First-principles data

Task: estimate the HSE06 hybrid DFT result for rhombohedral YZnPO in R3̄m.
Answer: computed least direct gap 2.11 eV

Q: What does HSE06 hybrid DFT give for PdTeO3 in C2/m?
A: The computed least direct gap is 2.81 eV, the computed band gap with spin-orbit coupling is 2.52 eV and the computed least direct gap with spin-orbit coupling is 2.77 eV.

Q: What does HSE06 hybrid DFT give for trigonal Ba₂BeH₆ in P3̄m1?
A: The computed least direct gap is 3.51 eV and the computed band gap with spin-orbit coupling is 3.01 eV.

Task: estimate the HSE06 hybrid DFT result for Na2LiTaSe4 in P-42m.
Answer: computed least direct gap 3.69 eV, computed band gap with spin-orbit coupling 3.47 eV and computed least direct gap with spin-orbit coupling 3.66 eV

Q: What does HSE06 hybrid DFT give for CeMoBO6 in P21/c?
A: The computed least direct gap is 3.05 eV.

Task: estimate the HSE06 hybrid DFT result for trigonal Bi₂Se₂IBr in P3m1.
Answer: computed least direct gap 1.80 eV, computed band gap with spin-orbit coupling 0.82 eV and computed least direct gap with spin-orbit coupling 0.85 eV

Q: What does HSE06+D3 give for TeSeO4 in P42/m?
A: The computed least direct gap is 4.90 eV, the density is 5.02 g/cm³ and the energy above competing phases is 34 meV/atom.
Experiment gives TeSeO4 (Cc) a density of 4.927 g/cm³ (X-ray diffraction).

Task: estimate the HSE06 hybrid DFT result for monoclinic Hg₂OCl in C2/c.
Answer: computed least direct gap 2.89 eV, computed band gap with spin-orbit coupling 2.79 eV and computed least direct gap with spin-orbit coupling 2.90 eV

Task: estimate the HSE06 hybrid DFT result for triclinic Fe₁₅O₁₆ in P1.
Answer: computed least direct gap 1.51 eV

Q: What does r2SCAN+rVV10 give for chalcopyrite-type zinc tin antimonide?
A: The computed least direct gap is 0.25 eV and the computed band gap with spin-orbit coupling is 0.00 eV.
Experiment gives ZnSnSb2 (I-42d) a band gap of 0.4 eV (chalcopyrite, 298 K) and a band gap of 0.4 eV (chalcopyrite).

Q: What does HSE06 hybrid DFT give for monoclinic calcium monoaluminate (CaAl₂O₄) in P2₁?
A: The computed least direct gap is 6.12 eV.

Task: estimate the r2SCAN+rVV10 result for trigonal Rb₃SrCd₂Br₉ in P3̄m1.
Answer: computed least direct gap 2.86 eV

Task: estimate the HSE06 hybrid DFT result for rhombohedral SrHfCl₆ in R3̄.
Answer: computed least direct gap 5.61 eV, computed band gap with spin-orbit coupling 5.43 eV and computed least direct gap with spin-orbit coupling 5.52 eV

Q: What does HSE06 hybrid DFT give for YUO4 in R-3m?
A: The computed least direct gap is 2.86 eV.

Task: estimate the HSE06 hybrid DFT result for PuO2 in Fm-3m.
Answer: computed least direct gap 3.26 eV

Task: estimate the HSE06 hybrid DFT result for tetragonal Np(IO₃)₄ in P4₂/n.
Answer: computed least direct gap 3.73 eV

Task: estimate the HSE06 hybrid DFT result for schafarzikite-type MgSb₂O₄.
Answer: computed least direct gap 3.42 eV and computed band gap with spin-orbit coupling 3.40 eV

Q: What does r2SCAN meta-GGA give for monoclinic Rb₅KF₆ in C2/m?
A: The computed least direct gap is 6.45 eV.

Task: estimate the HSE06 hybrid DFT result for orthorhombic PdIr₂S₄ in Pnma.
Answer: computed least direct gap 1.47 eV, computed band gap with spin-orbit coupling 1.18 eV and computed least direct gap with spin-orbit coupling 1.44 eV

Task: estimate the HSE06 hybrid DFT result for tetragonal Cs₃NiF₇ in P4/mbm.
Answer: computed least direct gap 2.77 eV and computed band gap with spin-orbit coupling 2.76 eV

Task: estimate the r2SCAN meta-GGA result for CaLa4Cu6S10 in P-1.
Answer: computed least direct gap 1.97 eV

Task: estimate the HSE06 hybrid DFT result for monoclinic Pb₄VO₅(BO₃) in P2₁/c.
Answer: computed least direct gap 4.04 eV, computed band gap with spin-orbit coupling 3.78 eV and computed least direct gap with spin-orbit coupling 3.88 eV

Task: estimate the HSE06 hybrid DFT result for zinc-blende ZnSe in F-43m.
Answer: computed least direct gap 2.42 eV
In experiments on ZnSe (F-43m), the band gap is 2.6 eV (cubic).

Task: estimate the r2SCAN meta-GGA result for monoclinic KNaTlF₅ in C2/c.
Answer: computed least direct gap 4.00 eV and computed band gap with spin-orbit coupling 3.89 eV